Simulation summary

| Compound | Symmetry | Method | Result |
|---|---|---|---|
| LiMg14MnO16 | Pmmm | r2SCAN+U | cell volume V (32 atoms) 296.6 Å³; volume per atom 9.270 Å³ |
| Rb6As2TeSe3S4 | P21/m | HSE06 | cell volume V 1140 Å³; number of formula units Z 2 |
| Sc5Al2N7 | R-3m | PBE | cell volume V (hexagonal axes, Z = 3) 447.7 Å³ |
| NbRu2RhAl2 | P2/m | HISS | cell volume V (6 atoms) 83.39 Å³ |
| PbSi4 | Imm2 | PET-OMAD-S (machine-learned potential) | cell volume V (20 atoms) 464.2 Å³ |
| Ga2Si2O7 | C2/m | rev-vdW-DF2 | cell volume V (22 atoms) 232.7 Å³; volume per atom 10.58 Å³ |
| RbK2MnO3 | C2/m | PBE+U | cell volume V 548.0 Å³; number of atoms in the cell 28 |
| MnP-type NiSi | - | PBE | cell volume V (8 atoms) 97.81 Å³ |
| Mo4W | P-1 | HSEsol | cell volume V 76.09 Å³; number of formula units Z 1; volume per atom 15.22 Å³ |
| Ge4Si9C | Cm | GFN1-xTB (tight binding) | cell volume V 576.4 Å³; number of formula units Z 2 |
| ZrNi5 | Cmmm | HISS | cell volume V (Z = 2) 142.3 Å³ |
| Pd2Ta5Mo2N6 | P3m1 | r2SCAN+rVV10 | cell volume V (Z = 1) 173.2 Å³; volume per atom 11.55 Å³ |